When RbBrCl4 in C2/m is calculated with r²SCAN+rVV10 with independent particles and HSE06's gap, at 589 nm, the birefringence at 589 nm, if that lies below the direct gap is 0.776 and the refractive index at 589 nm, if that lies below the direct gap is 2.02.
We ran PBE on CrB-type NbB (+3.38% [010]/[001] shear strain) and found that its density of states within about 0.2 eV of the Fermi level is 0.235 states/eV per atom and its mean Fermi velocity is 5.964 10⁵ m/s.